MACE-MPA-0 (machine-learned potential) run on CrMoP2 (#187), 4 + 4 superlattice finished: formation enthalpy = -0.56 eV per atom
r²SCAN run on CsI6KRu (#166), 2 + 2 superlattice (remark: doubtful: it includes the strain energy of another functional's geometry) finished: formation enthalpy = -0.99 eV per atom
BLYP run on BCo2 (#140) finished: formation enthalpy = -0.12 eV per atom
HSE run on Cs2CaCl4 (I4/mmm) (remark: doubtful: it includes the strain energy of another functional's geometry) finished: formation enthalpy = -2.33 eV per atom
MACE-MPA-0 (machine-learned potential) run on Cd3N (#187) finished: formation enthalpy = 0.43 eV per atom
rVV10 run on Hf2SnSe4Te2 (C2/m) finished: formation enthalpy = -0.75 eV per atom
r2SCAN+rVV10 run on K2BeC6H3 (#165) finished: formation enthalpy = -0.04 eV per atom
optPBE-vdW run on AlMg2Pt (#194) (remark: doubtful: it includes the strain energy of another functional's geometry) finished: formation enthalpy = -0.73 eV per atom
r²SCAN run on half-Heusler MnPtSn finished: formation enthalpy = -0.55 eV per atom
r²SCAN run on GaLuPt (#62) finished: formation enthalpy = -1.18 eV per atom
r2SCAN+D4 run on Ba2CuSe3 (#71) (remark: doubtful: it includes the strain energy of another functional's geometry) finished: formation enthalpy = -1.59 eV per atom
r²SCAN run on N3SZr4 (#194) finished: formation enthalpy = -1.87 eV per atom
r2SCAN+rVV10 run on Ag2GeTe4 (I-42m) finished: formation enthalpy = 0.04 eV per atom
r2SCAN+SOC run on Ti4N5 (I4/m) finished: formation enthalpy = -1.73 eV per atom
r2SCAN+rVV10 run on Li2MgSe2 (#160) finished: formation enthalpy = -1.39 eV per atom
r²SCAN run on Ba4Ca4GaSn3 (P1) finished: formation enthalpy = -0.46 eV per atom